We ran r2SCAN meta-GGA on AsCa4OSb (space group I4mm) and found that its energy offset between the first and second valence bands is 0.00 eV.
When GeO24P6Ti4 (space group R3) is calculated with r2SCAN+U, the energy offset between the first and second valence bands is 0.00 eV.
We ran r2SCAN meta-GGA on BKMgO3 (space group P213) and found that its energy offset between the first and second valence bands is 0.00 eV.
We ran r2SCAN+rVV10 on K3Sn2Br7 (space group I4/mmm) and found that its energy offset between the first and second valence bands is 0.47 eV.
We ran r2SCAN+rVV10 on C18H12Br2F4N2 (space group P-1) and found that its energy offset between the first and second valence bands is 0.01 eV.
When BPrS3 (space group Pna21) is calculated with r2SCAN meta-GGA, the energy offset between the first and second valence bands is 0.00 eV.
When B6Mg4O12S (space group I-43m) is calculated with r2SCAN meta-GGA, the energy offset between the first and second valence bands is 0.00 eV.
We ran r2SCAN meta-GGA on AgAsLi2S4 (space group I-42m) and found that its energy offset between the first and second valence bands is 0.74 eV.
We ran r2SCAN meta-GGA on Li4GaRh3O8 (space group R-3m) and found that its energy offset between the first and second valence bands is 0.12 eV.
When PrRb2Se4Sm (space group P2/m) is calculated with r2SCAN+rVV10, the energy offset between the first and second valence bands is 0.00 eV.
We ran r2SCAN+rVV10 on AgBr4HgNa (space group Imma) and found that its energy offset between the first and second valence bands is 0.00 eV.
We ran r2SCAN meta-GGA on B12CNaP (space group Ima2) and found that its energy offset between the first and second valence bands is 0.43 eV.